{"formula": "magnesium vanadium oxide Mg9V10O24", "sg": "P-1, No. 2", "xc": "r2SCAN+U", "bulk modulus K [GPa]": 171}
{"formula": "Ge2AsTe4", "sg": "C2/m, No. 12", "xc": "r2SCAN+rVV10", "unscreened Drude plasma frequency ħω_p [eV]": 3.37, "lowest bare plasma energy over all polarisations [eV]": 2.96, "lowest plasmon energy [eV]": 17.05, "solar absorptivity of the opaque material [%]": 41, "visible light transmittance of a 10 nm film [%]": 13, "width of the photon-energy range with hyperbolic dispersion [eV]": 0.00}
{"formula": "MgZr2Zn", "sg": "P4mm", "xc": "DFT-r2SCAN", "NN Mg–Zn separation [Å]": 2.81, "NN Zr–Zn separation [Å]": 2.93, "NN Zr–Zr separation [Å]": 3.14}
{"formula": "Ni12AlAgCu2", "sg": "P-1", "case": "-1.5% biaxial strain in the (010) plane", "xc": "EAM (force field)", "energy relative to the unstrained structure [meV/atom]": 3.385, "average of the two in-plane principal stresses (tension taken as positive) [GPa]": -3.172}